First-principles data

We ran r2SCAN meta-GGA on Sr3Ni2H9 [P-3m1] and found that its total magnetic moment per atom is 0.0 μB/atom. When Er6MnBi2 [P-62m] is calculated with r2SCAN+rVV10, the average QTAIM charge of Er is 1.07 e, the average QTAIM charge of Mn is -2.47 e and the average QTAIM charge of Bi is -1.97 e.